Computed values

- CuMnSc2C (P4/mmm, No. 123): GGA-PBEsol (remark: not the ground state; doubtful; without LO-TO splitting) top zone-centre optical mode 809 cm^-1
- Al2In3P2Sb3 (R3m, No. 160), +1.5% axial strain in the [1-100] direction: r²SCAN (remark: without LO-TO splitting) top zone-centre optical mode 415 cm^-1
- BeBa2P2 (Ibam, No. 72): r2SCAN+rVV10 (remark: without LO-TO splitting) top zone-centre optical mode 442 cm^-1
- Ba2NF (R-3m, No. 166): r²SCAN (remark: without LO-TO splitting) top zone-centre optical mode 390 cm^-1